Q: What does DFT-r2SCAN give for a neutral H interstitial in Zr2VS4Te2 (Cm) (27-atom cell, from the pure elements) (remark: doubtful: it includes the strain energy of another functional's geometry)?
A: The defect formation energy is -0.22 eV.

Task: estimate the r²SCAN+rVV10 result for the neutral point defect V_Sn in chalcopyrite zinc tin arsenide (I4̄2d, No. 122) (tin-rich environment) (remark: ends as As on Sn's site beside a vacancy of As).
Answer: defect formation energy 2.16 eV

Task: estimate the DFT-PBEsol result for the neutral point defect Cd_Zn (site 2 of 2) in Zn₂Cd₂Mg₃O₇ (Cm, No. 8) (42-atom cell, chemical potentials of the pure elements).
Answer: defect formation energy 1.03 eV

Q: What does r²SCAN+SOC give for the neutral point defect V_Cu (site 3 of 5) in Cu₈AgNiPt₂ (P2/m, No. 10) (24-atom cell, chemical potentials of the pure elements) (remark: doubtful: it includes the strain energy of another functional's geometry)?
A: The defect formation energy is 1.50 eV.

Task: estimate the revTPSS result for the neutral point defect V_Ga (site 1 of 3) in Al₅Ga₃N₇As (Cm, No. 8) (32-atom cell, chemical potentials of the pure elements) (remark: doubtful: it includes the strain energy of another functional's geometry).
Answer: defect formation energy 1.16 eV

Task: estimate the DFT (LDA) result for the neutral point defect V_N (site 3 of 5) in GaIn₄N₅ (R3m, No. 160) (30-atom cell, chemical potentials of the pure elements) (remark: doubtful: it includes the strain energy of another functional's geometry).
Answer: defect formation energy 1.89 eV

Q: What does optB88-vdW give for a neutral La interstitial in La3Ru2Sn7 (P2/m) (24-atom cell, from the pure elements) (remark: doubtful: it includes the strain energy of another functional's geometry)?
A: The defect formation energy is 3.48 eV.

Task: estimate the r²SCAN+D3(BJ)-ATM result for the neutral point defect V_Y (14-fold site) in InAg₂Y₅ (I4/mcm, No. 140) (32-atom cell, chemical potentials of the pure elements).
Answer: defect formation energy 1.71 eV